Stillinger-Weber (force field) predicts that ordered Cd₀.₂₅Hg₀.₂₅Zn₀.₅S (space group Pm) (fixed CdHgZn₂Se₄ cell) has a Hill-averaged shear modulus GH of 32.18 GPa, an E_Hill of 80.29 GPa, a polycrystalline Poisson's ratio ν (Hill average) of 0.247, a longitudinal acoustic velocity (polycrystalline average) of 4.512 km/s, a vt (polycrystal) of 2.614 km/s and a Debye temperature from elastic wave velocities of 294.6 K.

PET-OMAD-S (machine-learned potential) predicts that ordered PbS₀.₂₅Se₀.₇₅ (space group P2₁/m) has a Hill-averaged shear modulus GH of 22.68 GPa, an E_Hill of 58.88 GPa, a polycrystalline Poisson's ratio ν (Hill average) of 0.298, a longitudinal acoustic velocity (polycrystalline average) of 3.099 km/s, a vt (polycrystal) of 1.662 km/s and a Debye temperature from elastic wave velocities of 182.5 K.

PET-OMat-S (machine-learned potential) gives ordered Sr₀.₅Ca₀.₅SnTe₀.₅S₁.₅ (space group Pm) a Hill-averaged shear modulus GH of 17.29 GPa, an E_Hill of 43.09 GPa, a maximum zone-centre phonon frequency ω_max of the modelled cell of 236.1 cm⁻¹, a mixing enthalpy with respect to P2/m SrCaSn₂Te₄ and P2/m SrCaSn₂S₄ of 30.28 meV per atom, a polycrystalline Poisson's ratio ν (Hill average) of 0.246 and a longitudinal acoustic velocity (polycrystalline average) of 3.488 km/s.

BEEF-vdW gives Ca₂SeH₂ (space group I4/mmm) a Hill-averaged shear modulus GH of 24.26 GPa, an E_Hill of 61.62 GPa, an elastic stiffness coefficient c11 of 115.8 GPa, an elastic stiffness coefficient c12 of 8.33 GPa and an elastic stiffness coefficient c13 of 17.61 GPa.

PET-OMAD-S (machine-learned potential) gives BaAlGaTe4 (space group P-42m) a Hill-averaged shear modulus GH of 13.89 GPa, an E_Hill of 34.90 GPa, a maximum zone-centre phonon frequency ω_max of the modelled cell of 317.7 cm⁻¹, a mixing enthalpy with respect to P4/nbm BaAl₂Te₄ and P4/nbm BaGa₂Te₄ of 0.470 meV per atom, a polycrystalline Poisson's ratio ν (Hill average) of 0.257 and a longitudinal acoustic velocity (polycrystalline average) of 2.847 km/s.

DFT (PBEsol) gives Al₄B₂As₅Sb (space group P3m1) (fixed Ga₄B₂As₅Sb cell) a Hill-averaged shear modulus GH of 41.62 GPa, an E_Hill of 106.7 GPa, an elastic stiffness coefficient c11 of 135.3 GPa, an elastic stiffness coefficient c12 of 46.72 GPa, an elastic stiffness coefficient c13 of 46.50 GPa and an elastic stiffness coefficient c33 of 188.7 GPa.

r2SCAN meta-GGA predicts that Sb₂SSe₂ (space group Cc) (remark: doubtful: it relaxed to a cell whose proportions differ from the given one's by over 8%) has a Hill-averaged shear modulus GH of 5.82 GPa, an E_Hill of 14.59 GPa, a polycrystalline Poisson's ratio ν (Hill average) of 0.255, a longitudinal acoustic velocity (polycrystalline average) of 2.046 km/s and a vt (polycrystal) of 1.174 km/s.

MACE-MPA-0 (machine-learned potential) predicts that the tantalum cobalt silicide Ta₂Co₃Si (space group P6₃/mmc) has a Hill-averaged shear modulus GH of 118.2 GPa, an E_Hill of 307.2 GPa, an elastic stiffness coefficient c11 of 465.9 GPa, an elastic stiffness coefficient c12 of 176.6 GPa, an elastic stiffness coefficient c13 of 149.6 GPa and an elastic stiffness coefficient c33 of 418.4 GPa.

PET-OMat-S (machine-learned potential) predicts that the scandium manganese carbide Sc₂MnC₂ (space group C2/m) has a Hill-averaged shear modulus GH of 69.86 GPa, an E_Hill of 178.3 GPa, a polycrystalline Poisson's ratio ν (Hill average) of 0.276, a longitudinal acoustic velocity (polycrystalline average) of 7.288 km/s, a vt (polycrystal) of 4.053 km/s and a Debye temperature from elastic wave velocities of 568.8 K.

PET-MAD-S 1.6 (machine-learned potential) gives the Cu-Sn compound CuSn₄ (space group Ccce) (remark: doubtful) a Hill-averaged shear modulus GH of 17.96 GPa, an E_Hill of 48.81 GPa, a maximum zone-centre phonon frequency ω_max of the modelled cell of 177.8 cm⁻¹, a polycrystalline Poisson's ratio ν (Hill average) of 0.359, a longitudinal acoustic velocity (polycrystalline average) of 3.372 km/s and a vt (polycrystal) of 1.583 km/s.

PET-MAD-S 1.6 (machine-learned potential) predicts that the titanium vanadium carbide TiV₃C₄ (space group Pmm2) has a Hill-averaged shear modulus GH of 80.45 GPa, an E_Hill of 211.9 GPa, a maximum zone-centre phonon frequency ω_max of the modelled cell of 678.0 cm⁻¹, a polycrystalline Poisson's ratio ν (Hill average) of 0.317, a longitudinal acoustic velocity (polycrystalline average) of 8.304 km/s and a vt (polycrystal) of 4.298 km/s.

DFT (PBEsol) predicts that RbNiPF6 (space group P3) has a Hill-averaged shear modulus GH of 3.15 GPa, an E_Hill of 8.41 GPa, an elastic stiffness coefficient c11 of 19.70 GPa, an elastic stiffness coefficient c12 of 12.61 GPa, an elastic stiffness coefficient c13 of 5.16 GPa and an elastic stiffness coefficient c33 of 6.80 GPa.

MACE-MPA-0 (machine-learned potential) predicts that the V-Cr-Rh compound V₂CrRh₉ (space group P4/mmm) (fixed V₂CrCo₉ cell) has a Hill-averaged shear modulus GH of 288.1 GPa, an E_Hill of 769.9 GPa, an elastic stiffness coefficient c11 of 1069 GPa, an elastic stiffness coefficient c12 of 643.5 GPa, an elastic stiffness coefficient c13 of 642.4 GPa and an elastic stiffness coefficient c33 of 1063 GPa.

PET-OMat-S (machine-learned potential) gives the Mg-Rh-Al compound Mg₂RhAl₃ (space group R3̄m) a Hill-averaged shear modulus GH of 54.74 GPa, an E_Hill of 137.9 GPa, an elastic stiffness coefficient c11 of 155.4 GPa, an elastic stiffness coefficient c12 of 58.08 GPa, an elastic stiffness coefficient c13 of 55.89 GPa and an elastic stiffness coefficient c33 of 218.9 GPa.

DFT (PBEsol) predicts that the gallium aluminum phosphide GaAl₂P₃ (space group P3m1) has a Hill-averaged shear modulus GH of 48.14 GPa, an E_Hill of 121.8 GPa, an elastic stiffness coefficient c11 of 159.6 GPa, an elastic stiffness coefficient c12 of 54.48 GPa and an elastic stiffness coefficient c13 of 44.75 GPa.

DFT (PBEsol) predicts that InGa5As5Sb (space group P3m1) has a Hill-averaged shear modulus GH of 34.38 GPa, an E_Hill of 87.03 GPa, an elastic stiffness coefficient c11 of 109.6 GPa, an elastic stiffness coefficient c12 of 42.41 GPa, an elastic stiffness coefficient c13 of 29.40 GPa and an elastic stiffness coefficient c33 of 135.7 GPa.